[LAK] IrSe2 in P42/mnm: conventional cell volume = 129.2 Å³, number of formula units Z = 2
[SevenNet-l3i5 (machine-learned potential)] Au6PdV in C2/m: conventional cell volume (16 atoms) = 276.2 Å³